First-principles data

With rVV10, we obtain for iron diboride (space group P6$_3$/mmc) a unit cell volume (6 atoms) of 46.31 Å³. With LDA, we obtain for Al$_2$NiPt (space group Fm-3m) a unit cell volume of 203.8 Å³ and a number of formula units Z of 4. With PBEsol, we obtain for In$_3$CuK$_2$Se$_6$ (space group C2/c) a conventional cell volume (Z = 8) of 2769 Å³. Calculations on SnSiC$_2$ (space group P-6m2) with rVV10 yield a conventional cell volume (4 atoms) of 71.90 Å³. Calculations on Ba$_3$K (space group P6$_3$/mmc) with PET-MAD-S 1.6 (machine-learned potential) yield a unit cell volume (Z = 2) of 546.5 Å³. With PBE, we obtain for MoTi (space group R-3m) a unit cell volume (hexagonal axes, Z = 3) of 98.28 Å³. With r2SCAN+D3(BJ)-ATM, we obtain for cubic antiperovskite Ca$_3$GeO a conventional cell volume (Z = 1) of 102.7 Å³. With r2SCAN, we obtain for Ni$_6$Pt$_5$PdRu$_2$Mn$_2$ (space group Fmm2) a unit cell volume of 861.1 Å³ and a number of atoms in the cell of 64. With r2SCAN, we obtain for VHfAlO$_6$ (space group P2$_1$/m) a unit cell volume of 198.2 Å³, a number of formula units Z of 2 and a volume per atom of 11.01 Å³. Calculations on EuMnRhGe2 (space group I-4m2) with r2SCAN yield a volume of the conventional unit cell (10 atoms) of 184.5 Å³ and a volume per atom of 18.45 Å³. Calculations on PbCu2SeS2 (space group Cmc21) with r2SCAN yield a conventional cell volume (Z = 4) of 532.6 Å³. With r2SCAN+U, we obtain for Cs$_2$Ni$_2$Se$_3$O$_{12}$ (space group P2$_1$3) a unit-cell volume of 1132 Å³ and a number of atoms in the cell of 76. With PET-OMAD-S+D3(BJ) (machine-learned potential), we obtain for Ga$_3$In$_5$Se$_8$ (space group P3m1) a cell volume V (16 atoms) of 409.1 Å³ and a volume per atom of 25.57 Å³. Calculations on KLaIn2Cl6 (space group R3) with B3PW91 yield a volume of the conventional unit cell (hexagonal axes) of 1111 Å³, a number of atoms in the cell of 30 and a volume per atom of 37.04 Å³. With PBEsol, we obtain for NaAgTe (space group P4/nmm) a volume of the unit cell of 148.6 Å³ and a number of formula units Z of 2. With WC, we obtain for ScZrY$_2$P$_2$ (space group Immm) a volume of the unit cell (12 atoms) of 243.0 Å³.